FeRh2Sn (space group I4/mmm) | DFT-r2SCAN | cell volume V (Z = 2) 119.5 Å³ | volume per atom 14.94 Å³